First-principles data

Within HISS+SOC, NbV2Sn in Ama2, no. 40 is found to have a conventional cell volume of 257.2 Å³ and a number of formula units Z of 4. ZrNbTiN3 in P6322 was studied in GGA-PBEsol, where its conventional cell volume (Z = 2) equals 130.4 Å³. TiVO3 in R3c, no. 161 was studied in GGA-PBEsol, where its conventional cell volume (hexagonal axes, Z = 6) equals 294.9 Å³ and its volume per atom equals 9.830 Å³. Hf2NbPt in Fm-3m, no. 225 was studied in rMS-RPBEl, where its conventional cell volume equals 289.6 Å³ and its number of formula units Z equals 4. CaRuIrSi2 in I-4m2, no. 119 was studied in PET-OMat-S (machine-learned potential), where its conventional cell volume equals 170.4 Å³ and its number of atoms in the cell equals 10. Within r²SCAN, ZnP4 in P21/c is found to have a conventional cell volume of 183.8 Å³ and a number of formula units Z of 2. Within r²SCAN, HfFe3Ir8 in P-62m is found to have a conventional cell volume of 171.4 Å³ and a number of formula units Z of 1. Within PET-OMAD-S+D3(BJ) (machine-learned potential), ordered Ba0.75Ca0.25Se in P4/mmm, no. 123 is found to have a conventional cell volume of 254.8 Å³, a number of atoms in the cell of 8 and a volume per atom of 31.85 Å³.